Calculated properties

[r²SCAN] TiAgAl in Imma: density of states at the Fermi energy = 0.48 per eV per atom
[HSE06] CuC3N2H4Cl3 in P-1: computed bandgap = 2.92 eV
[RPA@r2SCAN] MgGa3O in Pm-3m: formation energy per atom = -0.16 eV atom⁻¹
[HSE06 + SOC] SrRh2(SeO3)4 in P2/m, positive charge carriers (holes): maximum power factor divided by relaxation time at 300 K = 9.7 ×10¹⁰ W/(m K² s), maximum power factor divided by relaxation time at 600 K = 14 ×10¹⁰ W/(m K² s), maximum power factor divided by relaxation time at 900 K = 17 ×10¹⁰ W/(m K² s)
[r2SCAN+rVV10] NiSi (011) deposited on Pd3Te2 (110): work per unit area to separate the interface into two free surfaces = 2.33 J/m2, smallest cross-interface atomic separation = 2.31 Å, contact potential = -0.12 eV
[r²SCAN] monoclinic double perovskite La2MgHfO6: closest Hf–O contact distance = 2.07 Å, closest Mg–O contact distance = 2.10 Å, closest La–O contact distance = 2.39 Å
[r²SCAN] NdZnAsO in P4/nmm: calculated density = 6.78 g cm⁻³, energy relative to competing phases = -92 meV per atom
[r²SCAN] Y4AuSe3 in Cmmm: mean Bader charge on yttrium atoms = 1.75 e, mean Bader charge on gold atoms = -2.29 e, mean Bader charge on selenium atoms = -1.58 e